Computed values

| Compound | Symmetry | System | Theory | Remark | Substitution energy E_sub [eV] |
|---|---|---|---|---|---|
| La2NiN2 | No. 139 | substitutional C on the N site (C_N), 1 in 10 | OFR2 | doubtful: it includes the strain energy of another functional's geometry | 2.88 |
| MgIrPtZn | No. 216 | substitutional Ag on the Pt site (Ag_Pt), 1 in 8 | BEEF-vdW | - | 1.09 |